First-principles data

1. Pt5Bi2 (C2/c, no. 15): r2SCAN energy above the hull (EAH) 59 meV per atom, energy of cohesion 4.81 eV per atom, electronic density of states at the Fermi level N(EF) 0.55 per eV per atom, bare Sommerfeld coefficient 8.96 mJ/(mol K²), crystallographic density Dx 16.74 g/cm^3, heat of formation with spin-orbit effects included -0.009 eV per atom
2. Co2N (Pnnm, no. 58): PBEsol+DMFT electronic specific heat coefficient Cel/T 14.547 mJ/(mol K²)
3. FeB-type HfSi (Pnma): r2SCAN, harmonic, at constant volume r²SCAN-calculated harmonic lattice heat capacity Cv at 298 K 44.0 J/(mol K)
4. Ni3Cu4Au2 (C2/m): r2SCAN energy above the hull (EAH) 73 meV per atom, energy of cohesion 4.00 eV per atom, electronic density of states at the Fermi level N(EF) 0.53 per eV per atom, bare Sommerfeld coefficient 11.34 mJ/(mol K²), crystallographic density Dx 12.21 g/cm^3, heat of formation with spin-orbit effects included 0.027 eV per atom
5. ZrPd4Zn3 (R-3m, no. 166): r2SCAN energy above the hull (EAH) 39 meV per atom, energy of cohesion 3.92 eV per atom, electronic density of states at the Fermi level N(EF) 0.42 per eV per atom, bare Sommerfeld coefficient 7.92 mJ/(mol K²), crystallographic density Dx 9.78 g/cm^3
6. Y2CrTcSi2C (Cm, no. 8): r2SCAN energy above the hull (EAH) 12 meV per atom, energy of cohesion 5.66 eV per atom, electronic density of states at the Fermi level N(EF) 0.51 per eV per atom, bare Sommerfeld coefficient 8.40 mJ/(mol K²), crystallographic density Dx 5.62 g/cm^3
7. Nb2IrCo3 (R-3m, no. 166): PBEsol+DMFT electronic specific heat coefficient Cel/T 27.594 mJ/(mol K²)
8. BaNi2In5 (Immm, no. 71): r2SCAN energy above the hull (EAH) 28 meV per atom, energy of cohesion 3.28 eV per atom, electronic density of states at the Fermi level N(EF) 0.31 per eV per atom, bare Sommerfeld coefficient 5.92 mJ/(mol K²), crystallographic density Dx 7.51 g/cm^3